Computed values

Within r2SCAN+SOC, MgCdZn2O4 (I-42m, No. 121) is found to have a undoped Seebeck coefficient with scattering by density of states (900 K) of -720 μV/K.